Within r²SCAN with HSE06 band edges, interstitial O in aluminium molybdate [Pbcn, No. 60] is found to have a (0/+1) thermodynamic transition level above the valence band edge of 1.20 eV, a donor ionization energy (0/+1) of 4.08 eV, an acceptor ionization energy (−1/0) of 3.26 eV, a (−1/0) thermodynamic transition level below the conduction band edge of 2.02 eV, a (−2/−1) thermodynamic transition level above the valence band edge of 3.48 eV and a (−2/−1) thermodynamic transition level below the conduction band edge of 1.80 eV.

Within r²SCAN+rVV10, a film of hexagonal Ta2AlC(0001) on fcc Cu(110), lattice match 3 is found to have a work of separation per unit area of 4.21 J m-2, a minimum atom–atom distance between film and substrate of 2.45 Å and a work function of Ta2AlC minus that of Cu of 0.596 eV.